First-principles data

ZrW2Cr3N6 [P312, trigonal] by PBEsol+DMFT -> Sommerfeld coefficient 37.58 mJ/(mol K²)
CrAl4 (110) [I4/m, tetragonal], 9.1 Å thick film by PBEsol+DMFT -> Sommerfeld coefficient 20.130 mJ/(mol K²)
TaCrN [P4/nmm, tetragonal], cell parameters taken from ZrCrN by PBEsol+DMFT -> Sommerfeld coefficient 4.014 mJ/(mol K²)
CoNi2Pd [P4/mmm, tetragonal] by PBEsol+DMFT -> Sommerfeld coefficient 99.96 mJ/(mol K²)